Calculated properties

1. Cd$_4$BeS$_2$Se$_3$ (space group R3m, no. 160): PET-OMat-S (machine-learned potential) energy of formation -0.57 eV/atom